{"compound": "B2 PdCu", "space_group": "Pm-3m", "method": "revTPSS", "density ρ [g/cc]": 10.89, "DOS at EF [per eV per atom]": 0.73}
{"compound": "NaZr63", "space_group": "Im-3m, no. 229", "method": "MS2", "density ρ [g/cc]": 6.59, "DOS at EF [per eV per atom]": 1.58}
{"compound": "Pd3Au7", "space_group": "C2/m", "method": "r2SCAN", "density ρ [g/cc]": 16.90, "energy above the lowest-energy combination of other phases [meV atom⁻¹]": 5, "energy of cohesion [eV/atom]": 3.72, "DOS at EF [per eV per atom]": 0.29}
{"compound": "a-SiSrOxNy (Si:Sr = 69:31, O:N = 72:28)", "method": "a learned potential", "density ρ [g/cc]": 3.258, "total atomic number density [atoms/nm³]": 70.150, "mean coordination number (CN) of cations": 4.898}
{"compound": "InAlTe3", "space_group": "Cc, no. 9", "method": "r2SCAN", "density ρ [g/cc]": 4.99, "energy above the lowest-energy combination of other phases [meV atom⁻¹]": 6, "energy of cohesion [eV/atom]": 3.06}
{"compound": "K3FeO2", "space_group": "P4_12_12, no. 92", "method": "r2SCAN", "density ρ [g/cc]": 2.56}
{"compound": "Lu3Mn3Ga2Si", "space_group": "P-62m, no. 189", "method": "r2SCAN", "density ρ [g/cc]": 8.44, "energy above the lowest-energy combination of other phases [meV atom⁻¹]": 14, "energy of cohesion [eV/atom]": 4.20, "DOS at EF [per eV per atom]": 0.42}
{"compound": "PbI2", "space_group": "Cccm, no. 66", "observed": "PbI2 (C6 type, P-3m1): density 6.06 g/cm³; PbI2 (P-3m1): cohesive energy 139.7 kcal/mol", "method": "r2SCAN+rVV10", "density ρ [g/cc]": 5.90, "energy above the lowest-energy combination of other phases [meV atom⁻¹]": 30, "energy of cohesion [eV/atom]": 2.71}
{"compound": "amorphous Co80P12W8", "method": "r2SCAN", "remark": "a learned potential made the glass; some cells are partly ordered", "density ρ [g/cc]": 9.68}
{"compound": "BaPt4P6", "space_group": "R-3, no. 148", "method": "r2SCAN", "density ρ [g/cc]": 9.33, "energy above the lowest-energy combination of other phases [meV atom⁻¹]": 39, "energy of cohesion [eV/atom]": 4.97}
{"compound": "a-Ta0.58Ge0.3Zr0.12O2.29", "method": "r2SCAN+rVV10", "remark": "a learned potential made the glass", "density ρ [g/cc]": 6.15}
{"compound": "Ca3LaMn2Ir2O12", "space_group": "P1, no. 1", "method": "r2SCAN+U", "density ρ [g/cc]": 6.74}
{"compound": "NiSiO4", "space_group": "P-1, no. 2", "method": "r2SCAN+U", "density ρ [g/cc]": 3.63, "energy above the lowest-energy combination of other phases [meV atom⁻¹]": 27}
{"compound": "Li3SbTe3", "space_group": "P2_13, no. 198", "method": "r2SCAN+D4", "density ρ [g/cc]": 4.67, "energy above the lowest-energy combination of other phases [meV atom⁻¹]": 110}
{"compound": "Li3TaTe4", "space_group": "P-43m, no. 215", "method": "r2SCAN", "density ρ [g/cc]": 4.040, "average nearest-neighbor distance [Å]": 2.689, "a-axis lattice constant [Å]": 6.640, "average distance from the Li site to its 4 nearest neighbors [Å]": 2.801}
{"compound": "amorphous Ti56Ge31Al7La6 oxide", "method": "r2SCAN+rVV10", "remark": "a learned potential made the glass", "density ρ [g/cc]": 4.125, "E [GPa]": 94.230, "cation coordination number (mean)": 5.227, "avg. bond length [Å]": 1.939, "energy of formation from the elements [eV/atom]": -2.818}
{"compound": "Ca2LaMg2", "space_group": "Cmcm", "method": "r2SCAN", "density ρ [g/cc]": 2.64}
{"compound": "a-Nb0.53Ti0.47O2.265", "method": "r2SCAN+rVV10", "remark": "a learned potential made the glass", "density ρ [g/cc]": 4.23}
{"compound": "amorphous B59P23Al18 oxide", "method": "r2SCAN+rVV10", "remark": "a learned potential made the glass", "density ρ [g/cc]": 2.17}
{"compound": "a-HfMgOxNy (Hf:Mg = 81:19, O:N = 61:39)", "method": "r2SCAN+rVV10", "remark": "a learned potential made the glass", "density ρ [g/cc]": 9.069, "E [GPa]": 161.039, "cation coordination number (mean)": 5.786, "avg. bond length [Å]": 2.126, "energy of formation from the elements [eV/atom]": -2.791}
{"compound": "AgMn14S14At", "space_group": "C2, no. 5", "method": "HSE06", "density ρ [g/cc]": 3.69, "energy above the lowest-energy combination of other phases [meV atom⁻¹]": 51}
{"compound": "Ir4In3Pb3", "space_group": "P2/c, no. 13", "system": "2 + 2 superlattice", "method": "r2SCAN", "density ρ [g/cc]": 13.88, "average nearest-neighbor distance [Å]": 2.760, "a-axis lattice constant [Å]": 5.578, "b lattice parameter [Å]": 9.266, "cell length c [Å]": 8.029, "cell angle beta (conventional cell) [°]": 90.25}
{"compound": "LuS2", "space_group": "C2/m, no. 12", "method": "vdW-DF3-opt2", "density ρ [g/cc]": 5.77, "energy above the lowest-energy combination of other phases [meV atom⁻¹]": 65}
{"compound": "ordered AlP0.8Sb0.2", "space_group": "I-4, no. 82", "method": "r2SCAN", "density ρ [g/cc]": 2.865, "average nearest-neighbor distance [Å]": 2.402, "a-axis lattice constant [Å]": 8.865, "cell length c [Å]": 5.614, "average distance from the Al site to its 4 nearest neighbors [Å]": 2.433}
{"compound": "ordered Cd0.5Hg0.5Se0.25Te0.75", "space_group": "P3m1, no. 156", "method": "r2SCAN", "density ρ [g/cc]": 6.666, "average nearest-neighbor distance [Å]": 2.774, "a-axis lattice constant [Å]": 4.574, "cell length c [Å]": 14.95, "average distance from the Hg site to its 4 nearest neighbors [Å]": 2.804}
{"compound": "Dy2RhAl4Si2", "space_group": "I4/mmm, no. 139", "method": "r2SCAN", "density ρ [g/cc]": 5.89, "energy above the lowest-energy combination of other phases [meV atom⁻¹]": -26, "DOS at EF [per eV per atom]": 0.27}
{"compound": "FeAu", "space_group": "R-3m, no. 166", "system": "spins alternating (11-20) planes", "method": "PBEsol", "density ρ [g/cc]": 14.39, "average nearest-neighbor distance [Å]": 2.690}
{"compound": "1T-GeTe2", "space_group": "P-3m1", "method": "r2SCAN+D4", "density ρ [g/cc]": 6.35, "energy above the lowest-energy combination of other phases [meV atom⁻¹]": 135, "DOS at EF [per eV per atom]": 0.61}
{"compound": "ReIr", "space_group": "Pmma, no. 51", "method": "r2SCAN", "density ρ [g/cc]": 21.98, "energy above the lowest-energy combination of other phases [meV atom⁻¹]": -70, "energy of cohesion [eV/atom]": 7.65, "DOS at EF [per eV per atom]": 0.45}
{"compound": "RbHg4Bi3", "space_group": "P4/mmm, no. 123", "method": "r2SCAN", "density ρ [g/cc]": 9.500, "average nearest-neighbor distance [Å]": 3.157, "a-axis lattice constant [Å]": 5.702, "cell length c [Å]": 8.143, "average distance from the Hg site to its 9 nearest neighbors [Å]": 3.475}
{"compound": "amorphous Si61Al24Ca15 oxynitride with 16% N", "method": "r2SCAN+rVV10", "remark": "a learned potential made the glass", "density ρ [g/cc]": 2.64}
{"compound": "ordered Mg0.5Zn0.5GeO2", "space_group": "Pmm2, no. 25", "method": "r2SCAN+D3(BJ)", "density ρ [g/cc]": 5.358, "average nearest-neighbor distance [Å]": 1.997, "a-axis lattice constant [Å]": 4.108, "b lattice parameter [Å]": 4.495, "cell length c [Å]": 5.017, "average distance from the Ge site to its 5 nearest neighbors [Å]": 2.144}